First-principles data

Compound & Space group & Theory & Remark & Result \\
\hline
Ac$_{2}$SnTe (actinium tin telluride) & I4$_{1}$/amd & r2SCAN+rVV10 & without scattering by electrons; metallic, and in good metals electrons carry most of the heat; the lattice part leaves out scattering by electrons, so may be too high & BTE-calculated LTC along the a axis at 300 K using r2SCAN 12.33 W/mK; κ$_{L}$ along b at 300 K (r2SCAN, phonon BTE) 12.33 W/mK; c-axis κ$_{lat}$ at 300 K from first-principles Boltzmann transport (r²SCAN) 8.38 W/mK; direction-averaged phonon thermal conductivity of the isotopically pure crystal at 300 K from the Boltzmann transport equation with r2SCAN 11.13 W/mK; maximum directional lattice thermal conductivity at 300 K from the Boltzmann transport equation with r2SCAN 12.33 W/mK \\
In2Zr3Te6 & C2/m & r²SCAN & without scattering by electrons; metallic, and in good metals electrons carry most of the heat; the lattice part leaves out scattering by electrons, so may be too high & BTE-calculated LTC along the a axis at 300 K using r2SCAN 0.83 W/mK; κ$_{L}$ along b at 300 K (r2SCAN, phonon BTE) 0.73 W/mK; c-axis κ$_{lat}$ at 300 K from first-principles Boltzmann transport (r²SCAN) 0.44 W/mK; direction-averaged phonon thermal conductivity of the isotopically pure crystal at 300 K from the Boltzmann transport equation with r2SCAN 0.65 W/mK; r2SCAN phonon thermal conductivity κ$_{ph}$ in the direction of best heat conduction at 300 K 0.827 W/mK \\
Mg2CdZn2Se5 & Imm2 & r²SCAN & - & BTE-calculated LTC along the a axis at 300 K using r2SCAN 8.27 W/mK; κ$_{L}$ along b at 300 K (r2SCAN, phonon BTE) 5.21 W/mK; c-axis κ$_{lat}$ at 300 K from first-principles Boltzmann transport (r²SCAN) 6.97 W/mK; thermal-conductivity-weighted median phonon mean free path at 300 K from r2SCAN BTE calculations 108.3 nm; direction-averaged phonon thermal conductivity of the isotopically pure crystal at 300 K from the Boltzmann transport equation with r2SCAN 7.05 W/mK; 4ph scattering rate Γ$_{4ph}$ normalised by the total rate for heat-carrying modes at 300 K (BTE with r2SCAN force constants) 14.2 % \\
NaPr$_{3}$Ge$_{4}$O$_{13}$ & P-1 & r²SCAN & - & BTE-calculated LTC along the a axis at 300 K using r2SCAN 2.07 W/mK; κ$_{L}$ along b at 300 K (r2SCAN, phonon BTE) 1.57 W/mK; c-axis κ$_{lat}$ at 300 K from first-principles Boltzmann transport (r²SCAN) 1.51 W/mK; thermal-conductivity-weighted median phonon mean free path at 300 K from r2SCAN BTE calculations 14.1 nm; direction-averaged phonon thermal conductivity of the isotopically pure crystal at 300 K from the Boltzmann transport equation with r2SCAN 1.71 W/mK; 4ph scattering rate Γ$_{4ph}$ normalised by the total rate for heat-carrying modes at 300 K (BTE with r2SCAN force constants) 13.0 % \\
MgBe$_{4}$Se$_{5}$ (magnesium beryllium selenide) & P2$_{1}$ & r2SCAN+rVV10 & - & BTE-calculated LTC along the a axis at 300 K using r2SCAN 22.85 W/mK; κ$_{L}$ along b at 300 K (r2SCAN, phonon BTE) 25.86 W/mK; c-axis κ$_{lat}$ at 300 K from first-principles Boltzmann transport (r²SCAN) 21.09 W/mK; thermal-conductivity-weighted median phonon mean free path at 300 K from r2SCAN BTE calculations 231.8 nm; direction-averaged phonon thermal conductivity of the isotopically pure crystal at 300 K from the Boltzmann transport equation with r2SCAN 26.92 W/mK; 4ph scattering rate Γ$_{4ph}$ normalised by the total rate for heat-carrying modes at 300 K (BTE with r2SCAN force constants) 5.5 % \\
PrZnSbO & P4/nmm & r2SCAN+rVV10 & - & BTE-calculated LTC along the a axis at 300 K using r2SCAN 4.73 W/mK; κ$_{L}$ along b at 300 K (r2SCAN, phonon BTE) 4.73 W/mK; c-axis κ$_{lat}$ at 300 K from first-principles Boltzmann transport (r²SCAN) 2.14 W/mK; thermal-conductivity-weighted median phonon mean free path at 300 K from r2SCAN BTE calculations 13.9 nm; direction-averaged phonon thermal conductivity of the isotopically pure crystal at 300 K from the Boltzmann transport equation with r2SCAN 3.88 W/mK; 4ph scattering rate Γ$_{4ph}$ normalised by the total rate for heat-carrying modes at 300 K (BTE with r2SCAN force constants) 12.4 % \\
chalcopyrite lithium aluminum telluride & - & r²SCAN & - & BTE-calculated LTC along the a axis at 300 K using r2SCAN 6.39 W/mK; κ$_{L}$ along b at 300 K (r2SCAN, phonon BTE) 6.39 W/mK; c-axis κ$_{lat}$ at 300 K from first-principles Boltzmann transport (r²SCAN) 8.56 W/mK; thermal-conductivity-weighted median phonon mean free path at 300 K from r2SCAN BTE calculations 114.1 nm; direction-averaged phonon thermal conductivity of the isotopically pure crystal at 300 K from the Boltzmann transport equation with r2SCAN 7.42 W/mK; 4ph scattering rate Γ$_{4ph}$ normalised by the total rate for heat-carrying modes at 300 K (BTE with r2SCAN force constants) 14.6 % \\
Cu$_{2}$CdSiSe$_{4}$ & Pmn2$_{1}$ & r²SCAN & - & BTE-calculated LTC along the a axis at 300 K using r2SCAN 3.01 W/mK; κ$_{L}$ along b at 300 K (r2SCAN, phonon BTE) 2.31 W/mK; c-axis κ$_{lat}$ at 300 K from first-principles Boltzmann transport (r²SCAN) 3.12 W/mK; thermal-conductivity-weighted median phonon mean free path at 300 K from r2SCAN BTE calculations 127.9 nm; direction-averaged phonon thermal conductivity of the isotopically pure crystal at 300 K from the Boltzmann transport equation with r2SCAN 2.84 W/mK; 4ph scattering rate Γ$_{4ph}$ normalised by the total rate for heat-carrying modes at 300 K (BTE with r2SCAN force constants) 15.1 % \\